{"formula": "GeO2", "sg": "P6_322, #182", "xc": "DFT-r2SCAN", "d_NN(Ge–O) [Å]": 1.72}
{"formula": "Au3Pt", "sg": "C2/m, #12", "xc": "DFT-r2SCAN", "CIELAB lightness L*": 81, "redness (a*)": 2, "b* (CIELAB color)": 4, "C*_ab": 4}